Formula  Space group  Functional  States at the Fermi level [per eV per atom]
TaCoIr  C2/m, no. 12  DFT-r2SCAN  0.45